Calculated properties

compound; functional; conventional cell volume [Å³]; number of formula units Z; volume per atom [Å³]
HP-bismuth oxide; r²SCANh+SOC; 322.7; 4; 16.14